Simulation summary

Task: estimate the DFT-r2SCAN result for Sc4Ni2In3Si (Amm2).
Answer: magnetization M 0.00 μB/atom

Task: estimate the DFT-r2SCAN result for YZnAsO (R-3m).
Answer: ΔH_f -2.06 eV per atom

Task: estimate the DFT-r2SCAN result for Sc₅NbC₄ (C2/m, no. 12).
Answer: computed VBM–CBM gap 0.00 eV

Task: estimate the r²SCAN+U result for BaCo₂(PO₄)₂ (P2₁/c, no. 14).
Answer: elastic stiffness constant C46 -12.3 GPa